Computed values

Compound, Space group, Functional, Energy above hull (E_hull) [meV atom⁻¹], Cohesive energy per atom [eV/atom], N(EF) [per eV per atom], Bare linear specific-heat coefficient γb [mJ/(mol K²)], Mass density [g/cm^3], ΔEf with SOC [eV/atom]
CoAu₈, I4/mmm, r2SCAN meta-GGA, 52, 3.52, 0.29, 6.21, 17.72, 0.046
MgPd₂Au, P4/mmm, r2SCAN meta-GGA, 0.0, 3.87, 0.43, 4.04, 11.39, -0.546